First-principles data

| formula | space group | system | theory | remark | result |
|---|---|---|---|---|---|
| rutile SnO2 | P42/mnm | Al on Sn's site next to Zn on Sn's site | r²SCAN | the host may rearrange around Al_Sn–Zn_Sn(-1) | binding energy of the complex for (Al_Sn-Zn_Sn)[-] formed from Al_Sn[-] + Zn_Sn[0] (positive if bound) 0.36 eV |
| wurtzite gallium nitride | - | Cd–Ge defect pair (Cd_Ga–Ge_Ga) | HSE06 | - | binding energy of the complex for (Cd_Ga-Ge_Ga)[+] formed from Cd_Ga[0] + Ge_Ga[+] (positive if bound) 0.16 eV; binding energy of the complex for (Cd_Ga-Ge_Ga)[0] formed from Cd_Ga[-] + Ge_Ga[+] (positive if bound) 0.53 eV |
| α-beryllium oxide | - | vacancy–H defect pair (V_Be–H_i) | HSE06 | - | binding energy of the complex for p-type limit, EF = Ev (positive if bound) 0.90 eV; binding energy of the complex for EF = Ev + Eg/2 (positive if bound) 3.81 eV; binding energy of the complex for n-type limit, EF = Ec (positive if bound) -0.92 eV; binding energy of the complex for neutral defects (positive if bound) 7.46 eV |
| zinc-blende GaAs | F-43m | C on As's site next to N on As's site | r²SCAN | - | binding energy of the complex for (C_As-N_As)[-] formed from C_As[-] + N_As[0] (positive if bound) -0.21 eV |
| monoclinic gallium oxide | - | Be–Zn defect pair (Be_Ga–Zn_Ga) | PBE0 | the host may rearrange around Be_Ga–Zn_Ga(+2) | binding energy of the complex for (Be_Ga-Zn_Ga)[2+] formed from Be_Ga[+] + Zn_Ga[+] (positive if bound) 0.50 eV |
| IGZO | #10 | F–Hf defect pair (F_O–Hf_In), an ordered alloy | r²SCAN | - | binding energy of the complex for (F_O-Hf_In)[2+] formed from F_O[+] + Hf_In[+] (positive if bound) -0.14 eV |
| ferroelectric orthorhombic hafnium oxide | - | Mg–Si defect pair (Mg_Hf–Si_Hf) | PBE0 | - | binding energy of the complex for (Mg_Hf-Si_Hf)[2-] formed from Mg_Hf[2-] + Si_Hf[0] (positive if bound) 0.36 eV; binding energy of the complex for (Mg_Hf-Si_Hf)[3-] formed from Mg_Hf[2-] + Si_Hf[-] (positive if bound) 0.18 eV |
| HfZrO4 | Pc | Ga on Hf's site next to Ta on Hf's site, an ordered alloy | HSE06 | - | binding energy of the complex for EF = Ev + Eg/2 (positive if bound) 0.35 eV; binding energy of the complex for neutral defects (positive if bound) 4.14 eV |
| diamond (carbon) | - | Ge–N defect pair (Ge_C–N_C) | r²SCAN | - | binding energy of the complex for (Ge_C-N_C)[+] formed from Ge_C[0] + N_C[+] (positive if bound) 1.15 eV; binding energy of the complex for (Ge_C-N_C)[0] formed from Ge_C[0] + N_C[0] (positive if bound) 1.01 eV; binding energy of the complex for (Ge_C-N_C)[-] formed from Ge_C[0] + N_C[-] (positive if bound) 1.22 eV |
| θ-alumina | - | F–Mg defect pair (F_O–Mg_Al) | PBE0 | - | binding energy of the complex for (F_O-Mg_Al)[+] formed from F_O[+] + Mg_Al[0] (positive if bound) 0.54 eV; binding energy of the complex for (F_O-Mg_Al)[0] formed from F_O[+] + Mg_Al[-] (positive if bound) 0.96 eV; binding energy of the complex for (F_O-Mg_Al)[2-] formed from F_O[-] + Mg_Al[-] (positive if bound) 0.28 eV |
| gallium antimonide-I | - | Be–H defect pair (Be_Ga–H_i) | r²SCAN | - | binding energy of the complex for (Be_Ga-H_i)[0] formed from Be_Ga[-] + H_i[+] (positive if bound) 0.49 eV |
| rhombohedral LaAlO3 | R-3c | vacancy of La next to a vacancy of O | r²SCAN | - | binding energy of the complex for (V_La-V_O)[0] formed from V_La[2-] + V_O[2+] (positive if bound) 0.99 eV; binding energy of the complex for (V_La-V_O)[-] formed from V_La[3-] + V_O[2+] (positive if bound) 1.19 eV; binding energy of the complex for (V_La-V_O)[2-] formed from V_La[3-] + V_O[+] (positive if bound) 0.54 eV; binding energy of the complex for (V_La-V_O)[3-] formed from V_La[3-] + V_O[0] (positive if bound) -0.07 eV |